DFT results

According to diffusion Monte Carlo on cohesion (with LDA's fixed nodes, against r2SCAN), Al₃BC₃ (space group Pnma) has a DMC correction to the cohesive energy of -0.04 eV atom⁻¹.

According to diffusion Monte Carlo on cohesion (with LDA's fixed nodes, against r2SCAN+rVV10), SrBC2 (space group Pnma) has a DMC correction to the cohesive energy of -0.21 eV atom⁻¹.